DFT results

Compound  Symmetry  System  Method  Remark  Result
ScZr₂In intermetallic  I4/mmm  -  r2SCAN meta-GGA  -  mean Bader charge (Sc) 1.16 e; mean Bader charge (Zr) 0.24 e; mean Bader charge (In) -1.64 e
BaSc₄O₆ (barium scandium oxide)  Cmcm  -  HSE06 hybrid DFT  -  calculated band gap 0.00 eV
(1 1 0) Hf₃GeO₈ surface  P4̄3m  outermost layer 2 O, subsurface 2 Hf, from the bulk band edges  r2SCAN meta-GGA  -  surface electron affinity 2.19 eV
NaMn₂O₃ (sodium manganese oxide)  P3̄1m  -  r²SCAN+U  -  volume 11.6 Å³ per atom
Rb₃U₂PuTe₆ (rubidium uranium plutonium telluride)  C2/m  -  r²SCAN+rVV10  -  mean Bader basin volume (Rb) 29.9 Å³; mean Bader basin volume (U) 24.6 Å³; mean Bader basin volume (Pu) 24.1 Å³; mean Bader basin volume (Te) 50.3 Å³
La2Ni2In  P4/mbm  (110) surface, no spin  r2SCAN meta-GGA  -  surface energy 1.02 J/m²
CrB4  Immm  -  r2SCAN meta-GGA  -  electrons per atom (filled shells, Cr 3d) 5.2; band centre from the Fermi level (filled shells, Cr 3d) -3.04 eV; electrons per atom (filled shells, B 2p) 2.3; band centre from the Fermi level (filled shells, B 2p) -5.56 eV
Si₇Se₁₂S₂  I4̄  -  HSE06 hybrid DFT  -  calculated band gap 3.64 eV
CsAsSe₂  Pbca  -  r²SCAN+rVV10  -  hole mass (along b) 0.63 m_e; hole mass (along a) 1.1 m_e; hole mass (along c) 1.9 m_e
bütschliite K₂Ca(CO₃)₂  -  T = 300 K  r2SCAN meta-GGA  -  cubic forces at classical thermal displacements percent of harmonic 14
Ta₂ZrV₂N₅ (tantalum zirconium vanadium nitride)  P3m1  -  GGA-PBEsol  -  resistivity at 300 K 28.7 μΩ cm
Sc₃Ag₃Au₂ intermetallic  P6̄2m  -  r2SCAN meta-GGA  metallic, and in good metals electrons carry most of the heat  bulk over shear modulus 2.45; longitudinal sound speed 4.05 km/s; transverse sound speed 2.08 km/s; mean sound speed 2.33 km/s; Debye temperature 257 K; minimum lattice thermal conductivity 0.63 W/(m K)
Ga₃AlSb₂PN  Pm  -  r²SCAN+SOC  -  energy of formation -0.26 eV per atom
LaCoIr intermetallic  C2/m  -  r2SCAN meta-GGA  -  mean spins with what they induce (Co) 1.42 μB
YBO₂Te  Cmc2₁  T = 300 K  r2SCAN meta-GGA  -  median speed (heat carriers along the worst direction) 1.9 km/s
ZrMoC₂ (zirconium molybdenum carbide)  R3m  -  BLYP  -  density of states within about 0.2 eV of the Fermi level 0.069 states/eV per atom
Fd-3m TiW(100) [bcc (100)] on Fm-3m NaH(100)  -  -  r²SCAN+rVV10  this method failed a lab check: work of separation  work of separation 1.10 J/m²
Hf₆VBi₂ intermetallic  P6̄2m  -  r2SCAN meta-GGA  -  states at Fermi level with spin-orbit coupling 0.55 per eV per atom
RbAs2F7  P1  -  r2SCAN meta-GGA  -  electron mass (at 5° from a) 1.4 m_e; electron mass (at 14° from the normal to the ac plane) 3.9 m_e
CaBiF₅ (calcium bismuth fluoride)  C2/c  -  r2SCAN meta-GGA  -  density 6.074 g/cm³; mean distance to the nearest neighbour 2.336 Å; lattice constant a 4.293 Å; lattice constant b 15.60 Å; lattice constant c 5.626 Å; β of the conventional cell 93.16 °
La₅Sn₂Te₂ (lanthanum tin telluride)  Cmce  -  r²SCAN+rVV10  -  elastic constant (C11) 92.5 GPa; elastic constant (C12) 28.0 GPa; elastic constant (C13) 32.2 GPa; elastic constant (C22) 103 GPa; elastic constant (C23) 32.5 GPa; elastic constant (C33) 101 GPa
Bi3InSn2Se8  C2/m  -  r²SCAN+rVV10 shifted to the HSE06 gap  -  calculated onset above band gap 0.42 eV; onset of direct absorption at 10 per μm 1.77 eV; direct absorption at 589 nm 30 per μm; efficiency of an ideal solar cell 0.5 μm thick by direct absorption 16.5 %
RhPtSb₆ (rhodium platinum antimonide)  C2/m  -  r²SCAN+rVV10  -  states at Fermi level with spin-orbit coupling 0.53 per eV per atom
LaMg₁₁ intermetallic  I4₁/amd  -  r2SCAN meta-GGA  -  states at the Fermi level per eV per atom of its element (La 5d) 1.33; states at the Fermi level per eV per atom of its element (La 4f) 0.11
LaZr₃F₁₅ (lanthanum zirconium fluoride)  R3m  -  r²SCAN shifted to the HSE06 gap  -  refractive index at long wavelengths 1.53; electronic permittivity 2.35; refractive index at 589 nm 1.54; birefringence at long wavelengths 0.016; birefringence at 589 nm 0.017; Abbe number 75
ordered AlSb₀.₇₅As₀.₂₅  P4̄3m  electrons as charge carriers  HSE06 + SOC  -  highest power factor over relaxation time (with a coefficient of at least 100 microvolt per K, 300 K) 1.9 ×10¹⁰ W/(m K² s); highest power factor over relaxation time (with a coefficient of at least 100 microvolt per K, 600 K) 25 ×10¹⁰ W/(m K² s)
6H SiC(101̄0)/PbSe(100) (Fm3̄m) interface  -  -  r²SCAN+rVV10 with HSE06 band edges  -  valence offset (film less substrate) -1.35 eV
(1 0 0) Zr₂CoNiGeSb surface  I2₁2₁2₁  non-spin-polarized  r2SCAN meta-GGA  -  surface energy 1.97 J/m²
K₃Ca(AsO₄)₂  C2/m  -  r2SCAN meta-GGA  -  electron mass (at 5° from [101]) 1.9 m_e; electron mass (along b) 14 m_e; electron mass (at 23° from [10−1]) 17 m_e
Cu₂ZnAsS₄  I4̄2m  -  r2SCAN meta-GGA  -  states at the Fermi level per eV per atom of its element (Cu 3d) 0.28; states at the Fermi level per eV per atom of its element (Zn 3d) 0.015; states at the Fermi level per eV per atom of its element (As 4s) 0.39; states at the Fermi level per eV per atom of its element (As 4p) 0.040; states at the Fermi level per eV per atom of its element (S 3p) 0.46
SrSn(AsO₄)₂  C2/m  -  r2SCAN meta-GGA  -  distance to the next valence band 0.14 eV
alpha-bismuth tetratitanate  -  T = 300 K  r2SCAN meta-GGA  -  lattice thermal conductivity (a) 2.5 W/(m K); lattice thermal conductivity (b) 3.1 W/(m K); lattice thermal conductivity (c) 2.2 W/(m K)